Calculated properties

cubic LiNiZn2 in #225 by r2SCAN → cell volume (16 atoms) 194.7 Å³
tetragonal Y3Zn in #123 by r2SCAN → cell volume (4 atoms) 112.9 Å³
cubic tungsten monophosphide (WP) in #225 by PBEsol → cell volume (8 atoms) 118.9 Å³
Rb2LaLuS4 in C2/m by MACE-MPA-0 (machine-learned potential) → cell volume (Z = 2) 460.5 Å³
Ca2Cr(PO4)2·2H2O in P-1 by r2SCAN+U → cell volume (Z = 1) 193.0 Å³, volume per atom 10.16 Å³
tetragonal MnFePb4 in #97 by MACE-MPA-0 (machine-learned potential) → cell volume (Z = 2) 282.1 Å³, volume per atom 23.51 Å³
tetragonal K2HgSnTe4 in #121 by r2SCAN → cell volume 562.4 Å³, number of formula units Z 2
cubic dimagnesium silicide by PBE → cell volume 257.6 Å³, number of atoms in the cell 12, volume per atom 21.47 Å³